r2SCAN+rVV10 run on monoclinic Cs₂ThS₃ (cesium thorium sulfide) (C2/m, #12) finished: conventional cell volume (Z = 4) = 811.0 Å³